DFT results

delta-SnAu by HSE06 => calculated band gap 0.00 eV; vs measured: band gap = 0 eV (B8_1, a metal, no gap)